- AgO4VZn (I-4), -0.8% biaxial strain parallel to (100): SevenNet-0 (machine-learned potential) elastic strain energy 0.371 meV/atom, mean in-plane stress σ_∥ (positive = tensile) -0.459 GPa
- Al2As3In2Sb (R3m), under uniaxial strain of +2% in the [1-100] direction: r²SCAN elastic strain energy 2.785 meV/atom, uniaxial stress (tension positive) 1.673 GPa
- Ga3Hf2 (Cmcm), under uniaxial strain of -0.75% in the [010] direction: GGA-PBEsol (remark: doubtful) elastic strain energy 0.617 meV/atom
- magnesium sesquicarbide (Mg2C3) (Pnnm), -1% biaxial strain parallel to (001): GGA-PBEsol elastic strain energy 1.569 meV/atom, mean in-plane stress σ_∥ (positive = tensile) -1.955 GPa
- Ca2SSe (R-3m), -0.75% biaxial strain in the (0001) plane: OFR2 elastic strain energy 1.142 meV/atom, mean in-plane stress σ_∥ (positive = tensile) -0.850 GPa
- MgCdSSe (P3m1), +3% biaxial strain in the (0001) plane: LDA elastic strain energy 12.22 meV/atom, mean in-plane stress σ_∥ (positive = tensile) 2.444 GPa
- Li4O5U (I4/m), +2.25% biaxial strain in (001), no Poisson relaxation: rev-vdW-DF2 elastic strain energy 4.559 meV/atom, mean in-plane stress σ_∥ (positive = tensile) 3.509 GPa
- α-niobium dioxide (I41/a), sheared by +3.6% between the [001] and [110] axes: r²SCAN elastic strain energy 4.364 meV/atom, shearing stress 3.308 GPa
- CaCu2Pb2Sc (P-3m1), +1.5% biaxial strain in (0001), no Poisson relaxation: r2SCAN+SOC (remark: doubtful) elastic strain energy 5.215 meV/atom
- AlInN2 (R3m), +1.6% biaxial strain parallel to (10-10): GGA-PBEsol elastic strain energy 6.182 meV/atom, mean in-plane stress σ_∥ (positive = tensile) 4.814 GPa
- Ge2O8SiSn (Cmmm), under uniaxial strain of -0.8% in the [010] direction: rigid-ion Morse (force field) elastic strain energy 0.818 meV/atom, uniaxial stress (tension positive) -3.397 GPa
- silver phosphate (Ag3PO4) (P-3m1), +1% axial strain along [11-20] at fixed cross-section: GGA-PBEsol elastic strain energy 0.606 meV/atom, uniaxial stress (tension positive) 1.413 GPa
- CoH6NaRb2 (P-3m1), sheared by +1.2% between the [0001] and [1-100] axes: PET-MAD-S 1.6 (machine-learned potential) elastic strain energy 0.021 meV/atom, shearing stress 0.044 GPa
- Nb5S6Ta (P-31m), +2% biaxial strain parallel to (0001): GGA-PBEsol (remark: doubtful) elastic strain energy 11.07 meV/atom
- La2CuO4 (Cmce), +1.5% uniaxial strain along [010]: PET-MAD-S 1.6 (machine-learned potential) elastic strain energy 1.585 meV/atom, uniaxial stress (tension positive) 2.553 GPa
- chalcopyrite silver gallium sulfide, under uniaxial strain of +1.2% in the [110] direction: GGA-PBEsol elastic strain energy 0.646 meV/atom, uniaxial stress (tension positive) 0.823 GPa